Computed values

InAlGa₂P₃As (Pm) by WC (remark: doubtful: it includes the strain energy of another functional's geometry) → energy of mixing from InGa3P3As and InAl3P3As in the Amm2 structure -0.245 meV/atom